Calculated properties

| Compound | Space group | Method | Remark | Result |
|---|---|---|---|---|
| Mn$_4$Ni$_5$Pd | Pmmm | HSE12 | doubtful: it relaxed to a cell whose proportions differ from the given one's by over 8%; another spin order may be lower | net moment 21.14 μB/formula unit |
| BaCd2MnTe4 | P3121 | r2SCAN+rVV10 | - | magnetic moment per formula unit 0.00 μB |
| Al$_2$Mn | P4/mmm | LDA | other calculations of this phase find no net moment | net moment 0.72 μB/formula unit |
| FeCo4Ni7 | P-1 | r2SCAN | - | net magnetic moment 15.31 μB/formula unit |
| GdO$_2$Sc | R$\bar{3}$m | r2SCAN | - | magnetic moment per formula unit 0.00 μB |
| Cr$_8$K$_2$O$_{17}$Rb | Cm | r2SCAN | another spin order may be lower | magnetic moment 17.00 μB/formula unit |
| TiMn2Si | Fm-3m | r2SCAN | doubtful | total magnetic moment per formula unit 2.0 Bohr magnetons |
| TaNbMn4 | F-43m | PBEsol | doubtful; other calculations of this phase find no net moment | total spin moment per formula unit 1.64 μB |
| AlFe$_2$Ga$_3$ | C2 | r2SCAN+rVV10 | another spin order may be lower | total spin moment 3.30 μB per formula unit |
| FeGe$_2$SeTe$_2$ | C2/m | HSE06 | doubtful: the cell's symmetry or starting geometry may have kept it from a lower structure | magnetic moment per formula unit 0.00 μB |
| CoPtRuTa | P4mm | LDA | doubtful | net magnetic moment 0.00 μB per formula unit |
| MnO$_8$Rh$_2$W | Cmmm | PBEsol | another spin order may be lower | net magnetic moment 2.60 μB/formula unit |
| BVO | Cc | r2SCAN | - | total spin moment 0.00 μB per formula unit |
| MgS$_2$V | R$\bar{3}$m | r2SCAN+rVV10 | - | total spin moment per formula unit 0.00 μB |
| Fe2VN3 | P3m1 | PBEsol | another spin order may be lower | net moment per formula unit 0.57 μB |
| CoFe$_2$Pd | P4/mmm | revTPSS | another spin order may be lower | net moment per formula unit 7.92 μB |
| CdMnTe2 | P3m1 | PBEsol | not the ground state | net moment per formula unit 5.0 μB |
| Al$_2$Np | Fd$\bar{3}$m | r2SCAN | - | total magnetic moment per formula unit 0.00 Bohr magnetons |
| Pd$_4$TiZn$_3$ | P2$_1$ | r2SCAN | - | magnetic moment 0.00 μB/formula unit |
| Cl$_3$N$_3$Ni$_2$Sc$_2$ | P$\bar{6}$m2 | LDA | another spin order may be lower | magnetic moment 2.34 μB per formula unit |
| Hf2Ti5Al13 | P4/mmm | r2SCAN | the magnetic order is undecided | net magnetic moment 1.06 μB/formula unit |
| PtRh$_2$Sn | P4/mmm | r2SCAN | - | magnetic moment 0.00 μB/formula unit |
| HMo$_3$N$_4$ | P3m1 | PBEsol | - | net magnetic moment 0.00 μB per formula unit |
| PrPdSn | P-62m | PBEsol | other calculations of this phase find no net moment | total magnetic moment per formula unit 2.17 Bohr magnetons |